First-principles data

* GeSi2N2 (Cmc2_1, No. 36), temperature: 300: HSE lattice thermal conductivity along c at 300 K by the Boltzmann equation in HSE06 63.28 W/(m K), rise in the lattice thermal conductivity in HSE06 at 300 K with one isotope of each element 8.9 %
* MgBe2S3 (Cmc2_1, No. 36), temperature: 300: HSE lattice thermal conductivity along c at 300 K by the Boltzmann equation in HSE06 26.38 W/(m K)